HfRu<sub>3</sub>Al<sub>2</sub> (space group P-3m1) by r2SCAN meta-GGA (remark: the magnetic order is undecided) -> total magnetic moment per formula unit 0.00 μB
TlAcOF<sub>2</sub> (space group P4/nmm) by vdW-DF-cx -> total magnetic moment per formula unit 0.00 μB
ScOCl (scandium oxide chloride) (space group R-3m) by r2SCAN meta-GGA -> total magnetic moment per formula unit 0.00 μB
K3SbSe4 (space group I-43m) by r²SCAN+rVV10 -> total magnetic moment per formula unit 0.00 μB
Y<sub>6</sub>RhTe<sub>2</sub> (space group Pnma) by r²SCAN+rVV10 -> total magnetic moment per formula unit 0.20 μB
Cs<sub>2</sub>CeYSe<sub>4</sub> (space group P-3m1) by r²SCAN+rVV10 -> total magnetic moment per formula unit 1.00 μB
RbCuTeO<sub>3</sub> (space group P2<sub>1</sub>/m) by r2SCAN meta-GGA -> total magnetic moment per formula unit 0.00 μB
La4Hf3O12 (space group R-3) by r2SCAN meta-GGA -> total magnetic moment per formula unit 0.00 μB
MnNiP (space group P-62m) by r2SCAN meta-GGA (remark: other calculations of this phase find no net moment) -> total magnetic moment per formula unit 3.19 μB
Ti<sub>2</sub>TaAu<sub>2</sub>B<sub>4</sub> (space group P-3m1) by r2SCAN meta-GGA -> total magnetic moment per formula unit 0.00 μB
KSmSe<sub>2</sub> (space group R-3m) by HSE06 hybrid DFT (remark: other calculations of this phase find no net moment) -> total magnetic moment per formula unit 5.0 μB
HoNi4In (space group P63mc) by r2SCAN meta-GGA (remark: 4f moments left out) -> total magnetic moment per formula unit 0.00 μB
NaLi2Sn2 (space group P4/mbm) by r2SCAN meta-GGA -> total magnetic moment per formula unit 0.00 μB
MoReS<sub>2</sub>Se<sub>2</sub> (space group P-6m2) by PBE+D3(BJ) -> total magnetic moment per formula unit 0.43 μB
FeO(OH)·H<sub>2</sub>O (space group P2<sub>1</sub>) by r²SCAN+U+rVV10 -> total magnetic moment per formula unit 0.00 μB
Cr3FeP4 (space group Pm) by r2SCAN meta-GGA -> total magnetic moment per formula unit 2.37 μB
L12 AuNi<sub>3</sub> by HSE06 hybrid DFT (remark: another spin order may be lower) -> total magnetic moment per formula unit 2.49 μB
Au<sub>2</sub>ZrBr<sub>6</sub> (space group C2/m) by r²SCAN+rVV10 -> total magnetic moment per formula unit 0.00 μB
TiIrCoCu (space group F-43m) by DFT (PBEsol) (remark: another spin order may be lower) -> total magnetic moment per formula unit 0.51 μB
MnPTe<sub>3</sub> (space group C2/m) by rev-vdW-DF2 (remark: another spin order may be lower) -> total magnetic moment per formula unit 3.59 μB
Ni<sub>2</sub>AsPO<sub>8</sub> (space group Imm2) by HSE06 hybrid DFT (remark: another spin order may be lower) -> total magnetic moment per formula unit 2.00 μB
Bi<sub>2</sub>Ge<sub>4</sub>Se<sub>5</sub>S<sub>2</sub> (space group Cm) by r²SCAN+D4 -> total magnetic moment per formula unit 0.00 μB
Cu5ZnAl3 (space group P-62m) by DFT (PBE) -> total magnetic moment per formula unit 0.00 μB
RuCoNi (space group P3m1) by DFT (PBEsol) (remark: doubtful; another spin order may be lower) -> total magnetic moment per formula unit 1.63 μB